Simulation summary

We ran PBE0 on the Ge$_{Y}$–Al$_{Y}$ pair in C-type Y$_2$O$_3$ (remark: some electrons of Al_Y–Ge_Y(-3) may be the host's own) and found that its (1-/3-) level relative to the valence band maximum is 5.68 eV.
When ZrNi2Si2 [I4/mmm] (-1% biaxial strain in the (001) plane) is calculated with DFT (r2SCAN), the D(E) averaged from about 0.2 eV below to about 0.2 eV above E$_F$ is 0.580 states/eV per atom, the E$_{strain}$ is 2.182 meV atom⁻¹ and the mean biaxial stress (tension positive) is -2.502 GPa.
We ran DFT (r2SCAN) on AgMgVO$_4$ [I$\bar{4}$] and found that its frequency of the most intense IR-active phonon is 809 cm-1, its integrated molar absorption coefficient of the strongest IR band is 1974 km/mol, its summed IR intensity ΣI_IR is 4530 km/mol and its highest longitudinal-optic (LO) polar mode frequency is 914 cm-1.
We ran SevenNet-0 (machine-learned potential) on SrGeF$_6$ [R$\bar{3}$] and found that its Hill shear modulus is 13.27 GPa, its isotropic Young's modulus in the Voigt–Reuss–Hill (VRH) scheme is 26.62 GPa, its elastic constant C$_{11}$ is 24.52 GPa, its elastic constant C$_{12}$ is -10.53 GPa, its elastic constant C$_{13}$ is 8.88 GPa and its elastic constant C$_{33}$ is 35.53 GPa.
We ran MS0 on ScAuPd$_4$ [F$\bar{4}$3m] (on the lattice of ErAuPd4) and found that its D(E) averaged from about 0.2 eV below to about 0.2 eV above E$_F$ is 0.546 states/eV per atom.
We ran DFT (r2SCAN) on LaSbO4 [C2/c] (at 300 K) and found that its lattice thermal conductivity κ$_L$ in the a direction is 8.5 W/m·K, its lattice thermal conductivity along the b axis is 6.1 W/m·K and its c-axis lattice thermal conductivity is 8.6 W/m·K.
We ran DFT (r2SCAN) on a (0001)-oriented 6H-BaFeO$_3$ surface (outermost layer half a plane of Fe, subsurface 3 O) and found that its atom-projected moment m of the Fe atoms closest to the surface is 3.21 μ_B.
We ran optB88-vdW on In2Al3As3P2 [R3m] and found that its m$_e$* is 0.10 m_e.
When interstitial S in Y3GaS6 [Cmc21] is calculated with hybrid DFT (HSE06), the (2+/0) level relative to the valence band maximum is 0.82 eV, the (2+/0) level's depth below the conduction band minimum is 2.27 eV, the (0/2-) level relative to the valence band maximum is 2.26 eV and the (0/2-) level's depth below the conduction band minimum is 0.83 eV.
When Ba$_3$Sc$_2$Sb$_4$ [C2/m] is calculated with r²SCAN+rVV10, the ΔE$_{hull}$ is 74 meV atom⁻¹, the energy of cohesion is 4.08 eV per atom, the crystal density is 4.90 g/cm^3 and the E$_{form}$ (SOC) is -1.164 eV per atom.
When monoclinic K3Ca2US6 [#12] is calculated with r²SCAN+rVV10, the spacing between the uppermost valence band and the next one of like spin is 0.67 eV and the energy offset to the valence-band maximum of the other spin channel is 0.72 eV.
We ran DFT (r2SCAN) on Y2Mn2GeSiC [Cm] and found that its ΔH$_f$ is -0.66 eV per atom.
When YInS$_3$ [R$\bar{3}$] is calculated with DFT (r2SCAN), the linear pressure coefficient of E$_g$ is 19.1 meV/GPa, the calculated band gap volume deformation potential is -1.51 eV, the calculated direct-gap volume deformation potential a$_V$ is -1.69 eV and the hydrostatic bulk modulus is 78.9 GPa.
We ran hybrid DFT (HSE06) on Y16C7NS8 [P-1] and found that its crystal density is 4.94 g/cm^3 and its energy above the lowest-energy combination of other phases is -5 meV atom⁻¹.
When H$_{i}$ in antifluorite Na$_2$Se [Fm$\bar{3}$m] (in the growth that favours it most) is calculated with r²SCAN+rVV10 with HSE06 band edges, the formation energy (charge +1, Fermi level at VBM) is 0.17 eV, the formation energy (charge 0, Fermi level at VBM) is 1.85 eV and the formation energy (charge -1, Fermi level at VBM) is 4.17 eV.
We ran mBEEF on V$_2$Pt$_2$Se$_5$Te$_3$ [P3m1] (spins ferromagnetic) and found that its D(E) averaged from about 0.4 eV below to about 0.4 eV above E$_F$ is 0.511 states/eV per atom, its spin polarization P close to the Fermi level is 56.38 % and its maximum local spin moment is 1.951 μ_B.
When BiMgTaO$_5$ [Pbca] is calculated with r²SCAN shifted to the HSE06 gap, the n (E ∥ a, λ = 589 nm) is 2.22, the n$_b$(589 nm) is 2.22 and the n$_c$(589 nm) is 2.19.
We ran r²SCAN+D3(BJ) on C$_{29}$H$_{23}$OP [Cc] (at 1 GPa) and found that its frequency of the lowest Γ-point optical mode (negative values denote imaginary frequencies) is 34.19 cm-1.
When Zr6Rh5Pt [Immm] is calculated with DFT (r2SCAN), the ε$_2$ at 3 eV excluding the intraband (Drude) term is 11 and the ε$_2$ at 5 eV excluding the intraband (Drude) term is 12.
When Sc$_4$AuSnO [Cmcm] is calculated with DFT (r2SCAN), the resistivity × MFP, worst axis is 58.5 ×10⁻¹⁶ Ω m².
We ran r²SCAN+U on Ba$_2$V$_3$O$_9$ [P2$_1$] and found that its shear modulus μ is 30.6 GPa and its E is 77 GPa.
When SrPtSb [P6$_3$/mmc] is calculated with r²SCAN+rVV10, the ΔH$_f$ is -1.05 eV per atom.
When MoMn2P12 [C2/c] (at 300 K) is calculated with DFT (r2SCAN), the intragranular κ$_{lat}$ along the a axis (grain size 100 nm) is 15 W/m·K, the κ$_L$ ∥ b (within one 100 nm grain) is 16 W/m·K and the c-axis κ$_{ph}$ within one 100 nm crystallite is 13 W/m·K.
When Cs$_2$Ga$_2$As$_2$O [C2/m] is calculated with r²SCAN+rVV10 shifted to the HSE06 gap, the static refractive index n(0) is 2.57, the ion-clamped dielectric constant is 6.61, the refractive index at 589 nm is 2.92, the long-wavelength Δn is 0.456, the birefringence (λ = 589 nm) is 0.878 and the photon energy hν at the 1 per micron onset of direct absorption is 2.10 eV.
We ran hybrid DFT (HSE06) on CdHg2Zn3Te6 [Pmm2] and found that its calculated minimum vertical band gap is 1.173 eV.
We ran r²SCAN+rVV10 on amorphous Y37Si33Al30 oxynitride with 15% N (remark: a learned potential made the glass; this method failed its lab check; its conductivities tend to be low) and found that its harmonic (Allen-Feldman) thermal conductivity at 100 K is 0.443 W/m·K, its harmonic (Allen-Feldman) thermal conductivity at 150 K is 0.619 W/m·K, its harmonic (Allen-Feldman) thermal conductivity at 200 K is 0.744 W/m·K, its harmonic (Allen-Feldman) thermal conductivity at 250 K is 0.834 W/m·K, its harmonic (Allen-Feldman) thermal conductivity at 400 K is 0.983 W/m·K and its harmonic (Allen-Feldman) thermal conductivity at 500 K is 1.03 W/m·K.
When Ti$_2$CSe [P6$_3$/mmc] is calculated with DFT (r2SCAN), the bulk elastic modulus is 172 GPa.
When MgZrAu2 [Fm-3m] is calculated with DFT (r2SCAN), the Fermi-level DOS projected onto Zr 4d orbitals (per eV per Zr atom) is 1.10 and the Fermi-level DOS projected onto Au 5d orbitals (per eV per Au atom) is 0.10.
We ran PET-OMat-S (machine-learned potential) on W$_2$Al [I4/mcm] (remark: without LO-TO splitting) and found that its highest optical phonon frequency at Γ is 518 cm-1.
When C13H10N2O6 [P-1] is calculated with r²SCAN+rVV10, the ΔH$_f$ is -0.21 eV per atom.
We ran DFT (r2SCAN) on Er$_2$(SeO$_3$)$_3$ [P$\bar{1}$] (at 600 K) and found that its lattice thermal conductivity κ$_L$ in the a direction is 1.4 W/m·K, its lattice thermal conductivity along the b axis is 1.0 W/m·K and its c-axis lattice thermal conductivity is 1.0 W/m·K.
We ran DFT (r2SCAN) on amorphous Si-N-C-H (28 at.% N, 12 at.% C and 5 at.% H, balance Si, mass density 2.424 g cm⁻³) (remark: a learned potential made the glass) and found that its DC dielectric constant is 11.258.